First-principles data

- AgAu6Ga [Amm2]: DFT (r2SCAN) resistivity times mean free path along worst axis 14.8 ×10⁻¹⁶ Ω m²
- Pd3Ag13 [Amm2]: DFT (r2SCAN) resistivity times mean free path along worst axis 12.5 ×10⁻¹⁶ Ω m²
- LaRh₆Si₄ [P6̄m2]: DFT (r2SCAN) resistivity times mean free path along worst axis 22.2 ×10⁻¹⁶ Ω m²
- VCrB [Cmcm]: DFT (r2SCAN) resistivity times mean free path along worst axis 60.6 ×10⁻¹⁶ Ω m²
- BaInSn₆ [Amm2]: DFT (r2SCAN) resistivity times mean free path along worst axis 26.9 ×10⁻¹⁶ Ω m²
- La₂TiZnAs₂O₂ [P4̄m2]: DFT (r2SCAN) resistivity times mean free path along worst axis 493 ×10⁻¹⁶ Ω m²
- TiGa₂Al [I4̄m2]: DFT (r2SCAN) resistivity times mean free path along worst axis 15.6 ×10⁻¹⁶ Ω m²
- Ag5Zn4In [P4/mmm]: DFT (r2SCAN) resistivity times mean free path along worst axis 13.1 ×10⁻¹⁶ Ω m²
- HgBiAs [Cmcm]: r2SCAN+rVV10 resistivity times mean free path along worst axis 41.0 ×10⁻¹⁶ Ω m²
- AuSbSe [Pmn2₁]: r2SCAN+rVV10 resistivity times mean free path along worst axis 51.9 ×10⁻¹⁶ Ω m²
- NiIr₃Zn₄ [I4/mmm]: DFT (r2SCAN) resistivity times mean free path along worst axis 11.5 ×10⁻¹⁶ Ω m²
- Sc4GeN3 [P63/mmc]: DFT (r2SCAN) resistivity times mean free path along worst axis 126 ×10⁻¹⁶ Ω m²
- Mg2Ir3Zn6 [C2/m]: DFT (r2SCAN) resistivity times mean free path along worst axis 25.9 ×10⁻¹⁶ Ω m²
- Sc₂Cu₂Zn [Immm]: DFT (r2SCAN) resistivity times mean free path along worst axis 13.2 ×10⁻¹⁶ Ω m², spin polarisation of current 0.0 %
- EuAmZrVO₆ [Cm]: r2SCAN+U resistivity times mean free path along worst axis 143 ×10⁻¹⁶ Ω m², spin polarisation of current 100 %
- Ca₇Ni₄Ge₁₃ [P4/m]: DFT (r2SCAN) resistivity times mean free path along worst axis 47.7 ×10⁻¹⁶ Ω m²